DFT results

monoclinic Li2MgO6Pt2 (No. 12); r²SCAN; E above hull: 38 meV atom⁻¹; cohesion energy: 4.54 eV atom⁻¹; mass per unit volume: 7.53 g/cm3; formation energy E_f calculated with spin–orbit coupling (SOC): -1.534 eV atom⁻¹
orthorhombic F4RbV (No. 65); r2SCAN+U; E above hull: 28 meV atom⁻¹; mass per unit volume: 3.61 g/cm3
TlMgMnBr5 (C2/c); r2SCAN+U+rVV10; E above hull: 72 meV atom⁻¹; mass per unit volume: 4.62 g/cm3; formation energy E_f calculated with spin–orbit coupling (SOC): -1.268 eV atom⁻¹
rhombohedral CeFrS2 (No. 166); r2SCAN+rVV10; E above hull: 0.0 meV atom⁻¹; mass per unit volume: 5.49 g/cm3; formation energy E_f calculated with spin–orbit coupling (SOC): -2.085 eV atom⁻¹